Calculated properties

Ba2CrSbO6 in Fm-3m, +1.5% biaxial strain in the (111) plane, other dimensions held by DFT-r2SCAN -> softest optical mode frequency at q = 0 (negative if unstable) 123.8 cm^-1
ordered BaTe$_{0.5}$Se$_{1.5}$ in Immm by r²SCAN+rVV10 -> reflectivity at 450 nm 28 %, reflectivity at 550 nm 34 %, reflectivity at 633 nm 40 %, reflectivity at 650 nm 41 %
CsLuCoSe3 in Cmcm by r²SCAN+rVV10 -> VBM-referenced center of mass of the occupied Co 3d partial DOS -2.49 eV, number of 4p electrons per selenium atom in filled states 4.8, VBM-referenced center of mass of the occupied Se 4p partial DOS -2.37 eV
InCa$_{3}$P$_{3}$ in Pnma, P vacancy, Wyckoff 4c, x = 0.25, y = 0.25, z = 0.63 by r²SCAN with HSE06 band edges (remark: further charges may be stable) -> (3+/1+) defect level above the top of the valence band 0.15 eV, (3+/1+) defect level below the bottom of the conduction band 1.52 eV, (1+/0) defect level above the top of the valence band 1.63 eV, (1+/0) defect level below the bottom of the conduction band 0.05 eV
Ti$_{2}$ZrC$_{2}$ in R$\bar{3}$m by DFT-r2SCAN -> L* 72, a* (CIELAB colour) 0.00, b* 1, CIELAB chroma C* 1
monoclinic C8H10Cl2MnN4O2 in C2/c, #15, (010) facet, top layer 2 Cl, then 4 H (out of C2H4N2), 2 H, 2 O (out of MnC2H2O2), MnC2H2 (out of MnC2H2O2), C2N2 (out of C2H4N2) and 2 C, from the bulk band edges by r²SCAN+rVV10 -> conduction band minimum below the vacuum level 4.49 eV
ordered CdTe$_{0.2}$Se$_{0.8}$(211) in I$\bar{4}$ by DFT-r2SCAN -> surface energy γ 0.47 J m⁻²
ScAg2Zn in I-4m2 by DFT-r2SCAN -> absorption cross section per particle volume (C$_{abs}$/V) for a small sphere immersed in water, 400 to 700 nm 25 μm²/μm³, absorption cross section per particle volume (C$_{abs}$/V) for a small sphere immersed in water, 700 to 1350 nm 5.2 μm²/μm³